r²SCAN run on RuMo₃V₄ in Pmmm, no. 47 (remark: metallic, and in good metals electrons carry most of the heat) finished: Pugh's ratio B/G = 2.45, longitudinal elastic wave velocity (v_l) = 6.61 km/s, S-wave velocity V_S = 3.40 km/s, average acoustic velocity = 3.81 km/s, characteristic Debye temperature Θ = 470 K, κ_min = 1.3 W/(m·K)
PET-OMat-S (machine-learned potential) run on ZnRu₄Ta₃ in R3̄m, no. 166, with the lattice vectors of V₃Ru₄Zn finished: modulus of rigidity (Hill average) = 137.0 GPa, Young's modulus (Voigt–Reuss–Hill average) = 369.9 GPa, stiffness matrix element C11 = 622.0 GPa, stiffness matrix element C12 = 314.7 GPa, stiffness matrix element C13 = 293.1 GPa, stiffness matrix element C33 = 654.3 GPa
r²SCAN run on AcOCl in P4/nmm, at 300 K finished: cubic force at classical thermal amplitudes (% of harmonic) = 14, 100 × τ_4ph⁻¹/τ_total⁻¹ for heat-carrying modes = 9, percentage contribution of tunneling to thermal conductivity = 2
r2SCAN shifted to the HSE06 gap run on BaCaReN3 in P63/mmc finished: refractive index for 589 nm light polarised normal to the c axis = 2.38, refractive index n in the crystallographic c direction at λ = 589 nm = 2.29
HSE06 run on C₄H₄O₄Pb in P2₁/c, no. 14 finished: calculated band gap = 4.71 eV
r²SCAN run on Pd₂BaSi in P6₃/mmc, no. 194 finished: real permittivity ε′ at 633 nm = -3.1, optical dielectric constant (imaginary part, 633 nm) = 8.8
r²SCAN run on AlCdCe₃S₇ in P6₃, no. 173 finished: G = 26.9 GPa, elastic modulus (E) = 67.7 GPa, ν = 0.26, density ρ = 4.71 g/cm^3, hydrostatic bulk modulus = 43.9 GPa, universal anisotropy factor A_U = 1.4
r2SCAN+rVV10 with HSE06 band edges run on BiSr₄I₅ in C2/m, no. 12, antisite bismuth on the iodine sublattice (Bi_I), 2c position, (x, y, z) = (0, 0, 0.5) finished: unpaired-spin count for q = +1 = 1, unpaired-spin count for q = 0 = 2, unpaired-spin count for q = -1 = 1, unpaired-spin count for q = -2 = 0.00
r2SCAN+rVV10 run on Ni₃K₂Se₄ in Fddd, no. 70 finished: density ρ = 4.68 g/cm^3, E_compound − E_competing phases = -34 meV/atom, cohesive energy E_c = 3.78 eV/atom
r²SCAN run on NbTa₂C₃ in Immm, no. 71 finished: unscreened free-electron (Drude) plasma energy = 7.52 eV, smallest principal Drude plasma energy ħω_p = 7.08 eV, lowest-energy plasmon = 18.27 eV, quasi-static Q_LSPR (−ε_1/ε_2) at 633 nm = 0.75, solar absorptivity of the opaque material = 33 %, visible transmittance T_vis at a film thickness of 10 nm = 45 %
r²SCAN run on cubic rhenium(VI) oxide in Pm3̄m, no. 221 finished: Re–O nearest-neighbor distance = 1.87 Å
r2SCAN+U run on UCaKBr₆ in P3̄1c, no. 163 finished: energy above the hull (EAH) = 18 meV/atom, density ρ = 3.83 g/cm^3